orthorhombic AgCuFr2O4 (#38), uniaxial strain ε = +1% along [100] / DD-r2SCANH / theoretical lowest direct band-gap energy E_dir: 4.152 eV
tetragonal GeIn2O (#122) / r2SCAN / D_calc: 6.085 g/cc / mean nearest-neighbor separation: 2.344 Å / lattice parameter along the a axis: 5.485 Å / c-axis lattice parameter: 11.55 Å / mean distance between the germanium site and the 4 closest atoms: 2.604 Å
double perovskite CaF6He2Zr / HSE06 / theoretical largest gap near E_F: 9.248 eV / theoretical E_LUMO − E_HOMO: 9.248 eV
orthorhombic AgCl4CuNa2 (#31) / r2SCAN+rVV10 / theoretical direct gap E_g^dir: 1.54 eV
trigonal N12Zr11 (#164), spin-orbit: if heavy / r2SCAN with the coupling to phonons / Sommerfeld constant from r2SCAN with any spin-orbit coupling correction included: 25.59 mJ/(mol K²)
rhombohedral B2In2P3Sb (#160) / HSE06 / E_f: 0.08 eV atom⁻¹
trigonal As2BaLaPd2 (#164) / PBEsol / atomic volume: 23.5 Å3/atom
RuPdGa2 (Fm-3m), Co substituting for Ru, 1 in 8 / r2SCAN+rVV10 / electronic DOS in a window of about ±0.4 eV centered on the Fermi energy: 0.405 states/eV per atom / spin polarization near E_F: 1.21 % / highest spin moment of any atom: 1.508 μ_B
rhombohedral MoNiO3 (#148) / r2SCAN / frequency of the lowest Γ-point optical mode (negative values denote imaginary frequencies): -225.7 1/cm
Cs2PSe5 (P-1) / r2SCAN+rVV10 shifted to the HSE06 gap / theoretical excess of the optical onset over the energy gap: 0.13 eV / direct absorption onset at α = 10 μm⁻¹: 3.01 eV / absorption coefficient at 589 nm from direct transitions: 0.00 per μm / maximum theoretical PV efficiency for a 0.5-micrometer-thick absorber (direct absorption only): 12.5 %
monoclinic Ba2Se5Te (#8) / HSE06 / theoretical band gap: 1.00 eV
hexagonal GdInRh (#189) / r2SCAN / lightness (L*): 76 / redness (a*): 2 / b*: -2 / C*_ab: 2